DFT results

ZnMoF5 (P21/c) / r2SCAN+U / electron DOS effective mass 0.37 m_0 / electron effective density of states (Nc) at 300 K 5.8e+18 cm⁻³ / separation between the lowest conduction band and the next one of the same spin 0.49 eV / energy separation to the opposite-spin conduction band minimum 0.20 eV / effective mass of holes 11 m_0 / density of states effective mass of holes 10 m_0
Li3CuH4 (Pmn2_1) / r²SCAN / electron DOS effective mass 0.88 m_0 / electron effective density of states (Nc) at 300 K 2.1e+19 cm⁻³ / energy difference between the first and second conduction bands 0.49 eV / effective mass of holes 1.2 m_0 / density of states effective mass of holes 1.5 m_0 / VB effective density of states at 300 K 4.4e+19 cm⁻³
ordered Cs0.5Li0.5AgBr2 (I222) / r2SCAN+rVV10 / electron DOS effective mass 0.49 m_0 / electron effective density of states (Nc) at 300 K 8.6e+18 cm⁻³ / energy difference between the first and second conduction bands 1.94 eV / effective mass of holes 0.79 m_0 / density of states effective mass of holes 0.78 m_0 / VB effective density of states at 300 K 1.7e+19 cm⁻³
CsPuSnF6 (P1) / r²SCAN / electron DOS effective mass 14 m_0 / electron effective density of states (Nc) at 300 K 1.4e+21 cm⁻³ / separation between the lowest conduction band and the next one of the same spin 0.17 eV / energy separation to the opposite-spin conduction band minimum 1.22 eV / density of states effective mass of holes 24 m_0 / VB effective density of states at 300 K 2.9e+21 cm⁻³
C12H24N2O6S2V (P1) / r2SCAN+rVV10 / electron DOS effective mass 17 m_0 / electron effective density of states (Nc) at 300 K 1.8e+21 cm⁻³ / separation between the lowest conduction band and the next one of the same spin 0.20 eV / energy separation to the opposite-spin conduction band minimum 0.44 eV / density of states effective mass of holes 16 m_0 / VB effective density of states at 300 K 1.6e+21 cm⁻³
CoGa2Se4 (I-4) / r²SCAN / electron DOS effective mass 4.4 m_0 / electron effective density of states (Nc) at 300 K 2.3e+20 cm⁻³ / separation between the lowest conduction band and the next one of the same spin 0.05 eV / effective mass of holes 1.4 m_0 / density of states effective mass of holes 1.8 m_0 / VB effective density of states at 300 K 6.3e+19 cm⁻³
tetragonal Na3SbS4 (P-42_1c) / r²SCAN / electron DOS effective mass 1.0 m_0 / electron effective density of states (Nc) at 300 K 2.5e+19 cm⁻³ / energy difference between the first and second conduction bands 0.07 eV / effective mass of holes 1.6 m_0 / density of states effective mass of holes 2.5 m_0 / VB effective density of states at 300 K 1e+20 cm⁻³
BaYZn3GaO7 (P6_3mc) / r²SCAN / electron DOS effective mass 0.34 m_0 / electron effective density of states (Nc) at 300 K 4.9e+18 cm⁻³ / energy difference between the first and second conduction bands 1.70 eV / effective mass of holes 2.9 m_0 / density of states effective mass of holes 9.1 m_0 / VB effective density of states at 300 K 6.9e+20 cm⁻³
Mg2CrO2(BO3) (Pbam) / r2SCAN+U / electron DOS effective mass 5.1 m_0 / electron effective density of states (Nc) at 300 K 2.9e+20 cm⁻³ / separation between the lowest conduction band and the next one of the same spin 0.00 eV / effective mass of holes 5.3 m_0 / density of states effective mass of holes 15 m_0 / VB effective density of states at 300 K 1.5e+21 cm⁻³
Sr4RhTaO8 (Cmmm) / r²SCAN / electron DOS effective mass 1.6 m_0 / electron effective density of states (Nc) at 300 K 5e+19 cm⁻³ / energy difference between the first and second conduction bands 0.60 eV / effective mass of holes 2.0 m_0 / density of states effective mass of holes 4.4 m_0 / VB effective density of states at 300 K 2.3e+20 cm⁻³
BaCuZnF7 (P2_1/c) / r²SCAN / electron DOS effective mass 21 m_0 / electron effective density of states (Nc) at 300 K 2.4e+21 cm⁻³ / separation between the lowest conduction band and the next one of the same spin 0.00 eV / effective mass of holes 25 m_0 / density of states effective mass of holes 19 m_0 / VB effective density of states at 300 K 2e+21 cm⁻³
Na3CeCl7 (Cm) / r2SCAN+rVV10 / electron DOS effective mass 47 m_0 / electron effective density of states (Nc) at 300 K 8.1e+21 cm⁻³ / energy difference between the first and second conduction bands 0.03 eV / effective mass of holes 3.5 m_0 / density of states effective mass of holes 4.1 m_0 / VB effective density of states at 300 K 2.1e+20 cm⁻³
MnO(SeO4) (C2/c) / r2SCAN+U / electron DOS effective mass 3.5 m_0 / electron effective density of states (Nc) at 300 K 1.7e+20 cm⁻³ / separation between the lowest conduction band and the next one of the same spin 0.98 eV / effective mass of holes 2.0 m_0 / density of states effective mass of holes 8.0 m_0 / VB effective density of states at 300 K 5.7e+20 cm⁻³
C10H13CuN3O7 (P-1) / r2SCAN+rVV10 / electron DOS effective mass 21 m_0 / electron effective density of states (Nc) at 300 K 2.4e+21 cm⁻³ / separation between the lowest conduction band and the next one of the same spin 0.00 eV / energy separation to the opposite-spin conduction band minimum 0.89 eV / density of states effective mass of holes 19 m_0 / VB effective density of states at 300 K 2e+21 cm⁻³
SrCeAgSe2S (Cmcm) / r2SCAN+rVV10 / electron DOS effective mass 1.5 m_0 / electron effective density of states (Nc) at 300 K 4.6e+19 cm⁻³ / separation between the lowest conduction band and the next one of the same spin 0.07 eV / density of states effective mass of holes 25 m_0 / VB effective density of states at 300 K 3.1e+21 cm⁻³ / VB1–VB2 splitting in the spin channel of the VBM 1.12 eV
Fr3NbF7 (Cm) / r²SCAN / electron DOS effective mass 19 m_0 / electron effective density of states (Nc) at 300 K 2.1e+21 cm⁻³ / separation between the lowest conduction band and the next one of the same spin 0.36 eV / energy separation to the opposite-spin conduction band minimum 0.44 eV / density of states effective mass of holes 14 m_0 / VB effective density of states at 300 K 1.3e+21 cm⁻³
cuspidine-type Sr4Si2O7F2 / r²SCAN / electron DOS effective mass 0.51 m_0 / electron effective density of states (Nc) at 300 K 9.2e+18 cm⁻³ / energy difference between the first and second conduction bands 0.96 eV / effective mass of holes 23 m_0 / density of states effective mass of holes 13 m_0 / VB effective density of states at 300 K 1.1e+21 cm⁻³
CH8N3O4PS (C2/c) / r2SCAN+rVV10 / electron DOS effective mass 2.6 m_0 / electron effective density of states (Nc) at 300 K 1e+20 cm⁻³ / energy difference between the first and second conduction bands 0.41 eV / effective mass of holes 5.9 m_0 / density of states effective mass of holes 6.3 m_0 / VB effective density of states at 300 K 4e+20 cm⁻³
RbGdTeSe (R3m) / r2SCAN+rVV10 / electron DOS effective mass 1.2 m_0 / electron effective density of states (Nc) at 300 K 3.2e+19 cm⁻³ / separation between the lowest conduction band and the next one of the same spin 0.18 eV / effective mass of holes 0.72 m_0 / density of states effective mass of holes 1.4 m_0 / VB effective density of states at 300 K 4.1e+19 cm⁻³
LaAsO3 (R-3m) / r2SCAN+rVV10 / electron DOS effective mass 0.89 m_0 / electron effective density of states (Nc) at 300 K 2.1e+19 cm⁻³ / energy difference between the first and second conduction bands 0.91 eV / effective mass of holes 5.4 m_0 / density of states effective mass of holes 15 m_0 / VB effective density of states at 300 K 1.4e+21 cm⁻³
BaPtF6 (R-3) / r²SCAN / electron DOS effective mass 15 m_0 / electron effective density of states (Nc) at 300 K 1.5e+21 cm⁻³ / energy difference between the first and second conduction bands 0.00 eV / effective mass of holes 11 m_0 / density of states effective mass of holes 25 m_0 / VB effective density of states at 300 K 3.2e+21 cm⁻³
Nb2Se9 (C2/c) / r2SCAN+rVV10 / electron DOS effective mass 1.9 m_0 / electron effective density of states (Nc) at 300 K 6.7e+19 cm⁻³ / energy difference between the first and second conduction bands 0.00 eV / effective mass of holes 3.8 m_0 / density of states effective mass of holes 4.7 m_0 / VB effective density of states at 300 K 2.6e+20 cm⁻³
CrNbO4 (I4_1md) / r2SCAN+U / electron DOS effective mass 4.5 m_0 / electron effective density of states (Nc) at 300 K 2.4e+20 cm⁻³ / separation between the lowest conduction band and the next one of the same spin 0.02 eV / effective mass of holes 6.7 m_0 / density of states effective mass of holes 7.2 m_0 / VB effective density of states at 300 K 4.8e+20 cm⁻³
La4Ge3S12 (R3c) / r²SCAN / electron DOS effective mass 5.7 m_0 / electron effective density of states (Nc) at 300 K 3.4e+20 cm⁻³ / energy difference between the first and second conduction bands 0.00 eV / effective mass of holes 1.8 m_0 / density of states effective mass of holes 3.1 m_0 / VB effective density of states at 300 K 1.3e+20 cm⁻³
CeVO4F (C2/m) / r²SCAN / electron DOS effective mass 36 m_0 / electron effective density of states (Nc) at 300 K 5.5e+21 cm⁻³ / energy difference between the first and second conduction bands 0.00 eV / effective mass of holes 3.5 m_0 / density of states effective mass of holes 4.6 m_0 / VB effective density of states at 300 K 2.5e+20 cm⁻³
Eu2Co3O8 (C2/m) / r2SCAN+U / electron DOS effective mass 18 m_0 / electron effective density of states (Nc) at 300 K 1.9e+21 cm⁻³ / separation between the lowest conduction band and the next one of the same spin 0.00 eV / density of states effective mass of holes 30 m_0 / VB effective density of states at 300 K 4.2e+21 cm⁻³ / VB1–VB2 splitting in the spin channel of the VBM 0.00 eV
MgNiP2O7 (P2_1/c) / r2SCAN+U / electron DOS effective mass 30 m_0 / electron effective density of states (Nc) at 300 K 4.2e+21 cm⁻³ / separation between the lowest conduction band and the next one of the same spin 0.00 eV / effective mass of holes 10 m_0 / density of states effective mass of holes 7.0 m_0 / VB effective density of states at 300 K 4.7e+20 cm⁻³
C10H14Cl2CoN2O2 (P-1) / r2SCAN+rVV10 / electron DOS effective mass 18 m_0 / electron effective density of states (Nc) at 300 K 1.9e+21 cm⁻³ / separation between the lowest conduction band and the next one of the same spin 1.08 eV / effective mass of holes 45 m_0 / density of states effective mass of holes 14 m_0 / VB effective density of states at 300 K 1.4e+21 cm⁻³
Sr2TbPaP4 (P2/m) / r2SCAN+rVV10 / electron DOS effective mass 0.50 m_0 / electron effective density of states (Nc) at 300 K 8.8e+18 cm⁻³ / energy difference between the first and second conduction bands 0.04 eV / effective mass of holes 0.48 m_0 / density of states effective mass of holes 0.65 m_0 / VB effective density of states at 300 K 1.3e+19 cm⁻³
Li4Y3InS8 (R-3m) / r²SCAN / electron DOS effective mass 0.39 m_0 / electron effective density of states (Nc) at 300 K 6e+18 cm⁻³ / energy difference between the first and second conduction bands 1.02 eV / effective mass of holes 1.0 m_0 / density of states effective mass of holes 3.1 m_0 / VB effective density of states at 300 K 1.4e+20 cm⁻³
cubic SrHfO3 (Pm-3m) / r²SCAN / electron DOS effective mass 1.3 m_0 / electron effective density of states (Nc) at 300 K 3.9e+19 cm⁻³ / energy difference between the first and second conduction bands 0.00 eV / effective mass of holes 2.0 m_0 / density of states effective mass of holes 5.9 m_0 / VB effective density of states at 300 K 3.6e+20 cm⁻³
Na2AgTcF8 (Cmmm) / r²SCAN / electron DOS effective mass 6.3 m_0 / electron effective density of states (Nc) at 300 K 4e+20 cm⁻³ / separation between the lowest conduction band and the next one of the same spin 1.81 eV / effective mass of holes 35 m_0 / density of states effective mass of holes 18 m_0 / VB effective density of states at 300 K 2e+21 cm⁻³